Calculations on Lu3In3Te5Se (space group Cm) with PBEsol (remark: doubtful: it relaxed to a cell whose proportions differ from the given one's by over 8%) yield a volume of 30.4 Å³/atom.
With HSE06 + spin-orbit coupling, we obtain for holes in the valence band of Na5GaGe2 (space group P2_1/m) a Seebeck coefficient at 300 K (doping 1e+18 per cm³) of 550 μV/K, a Seebeck coefficient at 300 K (doping 1e+19 per cm³) of 354 μV/K, a Seebeck coefficient at 300 K (doping 1e+20 per cm³) of 175 μV/K and a Seebeck coefficient at 300 K (doping 1e+21 per cm³) of 77 μV/K.
With r²SCAN+rVV10, we obtain for a configurationally random alloy of Ge0.375Sn0.625S (space group Pnma) a volume of 23.4 Å³/atom.
Calculations on CuYGe (space group P6_3mc) with r2SCAN (remark: doubtful) yield a lowest optical phonon at the zone centre (negative if imaginary) of 27.67 cm⁻¹.
Calculations on YRuRhB2 (space group I-4m2) with r2SCAN yield a shear modulus of 83.0 GPa, a Young's modulus of 205 GPa, a Poisson ratio of 0.23, a density of 7.37 g/cm³, a hydrostatic bulk modulus of 120 GPa and a universal anisotropy index of 1.6.
With r2SCAN, we obtain for NaZn2GaS4 (space group I-42m) a volume of 21.2 Å³/atom.
With HSE06, we obtain for the Al_Mg defect in ordered Mg0.75Zn0.25O (space group Cmmm) (site 2a at 0 0 0) a transition level above valence band (+1/0) of 5.26 eV and a transition level below conduction band (+1/0) of 0.03 eV.
With r2SCAN, we obtain for Sc3Zr (space group P-6m2) a mean interband ε2 from 800 to 2500 nm of 29.